DFT results

[PBEsol+DMFT] trigonal K₂NiCoH₆ (space group P3̄m1, no. 164): largest lasting moment of a d shell in the paramagnet = 0.662 μB, largest instantaneous moment of a d shell = 1.219 μB
[HSE] rhombohedral CsK₂Cu₃As₂ (space group R3̄m, no. 166), under an applied pressure of 8 GPa: volume = 21.8 Å³ per atom
[r²SCAN+rVV10] Sb(0001) on TiO2-ended BaTiO3(001) (cubic perovskite structure): spacing = 2.28 Å
[r²SCAN] monoclinic RbTiVS₄ (space group Cm, no. 8): energy of formation = -1.45 eV per atom
[r²SCAN shifted to the HSE06 gap] tetragonal NaNpMo₂O₈ (space group I4̄, no. 82): refractive index at 589 nm (across c) = 2.52, refractive index at 589 nm (along c) = 2.70
[BEEF-vdW] MnP-type NiSi (space group Pnma, no. 62): isotropic shear modulus = 75.4 GPa, isotropic Young's modulus = 196 GPa, isotropic Poisson's ratio = 0.298, elastic constant C11 = 260 GPa, elastic constant C12 = 157 GPa, elastic constant C13 = 86.5 GPa [observed: NiSi (Pnma): Young's modulus 132 GPa (average for polycrystalline thin film)]
[r²SCAN] zircon-type LuPO4 (space group I41/amd), at 300 K: cubic forces at classical thermal displacements percent of harmonic = 13, four phonon percent of heat carrying phonons scattering = 5, tunnelling percent of conductivity = 2
[GGA-PBEsol] rhombohedral Rh₃Co₂ (space group R3̄m, no. 166): energy of formation = 0.07 eV per atom
[r²SCAN+rVV10] monoclinic CsEuVS₄ (space group P2₁/m, no. 11): hole mass (along b) = 23 m_e, hole mass (along a) = 37 m_e
[r²SCAN] tetragonal Zn₄Al (space group I4/m, no. 87): mean Bader basin volume (Zn) = 15.3 Å³, mean Bader basin volume (Al) = 12.7 Å³
[rVV10] tetragonal CTe₂ (space group P4₂/mnm, no. 136): computed band gap = 0.94 eV
[rev-vdW-DF2] Ga4AlAsBi4 (space group R3m) (remark: doubtful: it includes the strain energy of another functional's geometry): energy of formation = 0.02 eV per atom
[r²SCAN+rVV10] trigonal Mg₂Al₂Se₃S₂ (space group P3̄m1, no. 164): hydrostatic bulk modulus = 38.4 GPa
[r²SCAN] B2 YIr (space group Pm3̄m, no. 221): bulk over shear modulus = 2.97, longitudinal sound speed = 4.12 km/s, transverse sound speed = 1.99 km/s, mean sound speed = 2.23 km/s, Debye temperature = 245 K, minimum lattice thermal conductivity = 0.61 W/(m K)
[r²SCAN+rVV10] tetragonal CdTl₂SnPo₄ (space group I4̄2m, no. 121): shear modulus = 13.7 GPa, Young's modulus = 34.9 GPa, Poisson ratio = 0.28, density = 8.93 g/cm³, hydrostatic bulk modulus = 25.9 GPa, universal anisotropy index = 0.39
[HSE] monoclinic Rb₂TbScTe₄ (space group P2/m, no. 10), Tb_Rb, Wyckoff 1e, x = 0.5, y = 0.5, z = 0 (remark: 4f levels left out): transition level above valence band (+2/+1) = 1.20 eV, transition level below conduction band (+2/+1) = 0.51 eV
[HSE] rhombohedral YPdSi₂ (space group R3̄m, no. 166): computed band gap = 0.00 eV
[GGA-PBEsol] monoclinic LaY₅As₆ (space group C2/m, no. 12): energy of formation = -1.57 eV per atom
[r²SCAN and r²SCAN+rVV10] ZnTe (space group P6422) (remark: signs depend on the cell's orientation): electrons' part of the Pockels coefficient (r41) = 0.00 pm/V
[r²SCAN] cubic La₆Pd₁₃Zn₄ (space group Im3̄m, no. 229): electron phonon coupling lambda = 0.25, three lowest branches share of lambda = 10 %, superconducting temperature = 0.00 K, superconducting temperature anisotropic = 0.00 K, Sommerfeld coefficient with phonon enhancement = 25 mJ/(K² mol of formula units), states of both spins at Fermi level = 0.37 per eV per atom
[HSE] hexagonal La₂Cu₂GeSn (space group P6̄m2, no. 187): shear modulus (Hill average) = 45.97 GPa, Young's modulus (Hill average) = 114.0 GPa, elastic constant C11 = 152.3 GPa, elastic constant C12 = 47.72 GPa, elastic constant C13 = 46.17 GPa, elastic constant C33 = 92.84 GPa
[GGA-PBEsol] tetragonal LiAgAl₂S₄ (space group I4̄, no. 82), Alᵢ⁰, pure-element reservoirs, 32-atom supercell: defect formation energy = 3.41 eV
[r²SCAN] tetragonal Y₂Ir₃PdSi₄ (space group P4̄m2, no. 115): mean Bader charge (Y) = 1.81 e, mean Bader charge (Ir) = -2.23 e, mean Bader charge (Pd) = -0.73 e, mean Bader charge (Si) = 0.95 e
[r²SCAN+rVV10] MoSi₂(110)/NaYS₂(101̄4), coincidence cell 2 (remark: this method failed a lab check: work of separation): work of separation = 1.10 J/m²